{"formula": "BaCaMgAs2", "sg": "Cmc21", "case": "at a temperature of 600 K", "xc": "r2SCAN+rVV10", "lattice thermal conductivity within one 100 nm grain (a) [W/(m K)]": 1.2, "lattice thermal conductivity within one 100 nm grain (b) [W/(m K)]": 0.73, "lattice thermal conductivity within one 100 nm grain (c) [W/(m K)]": 0.88}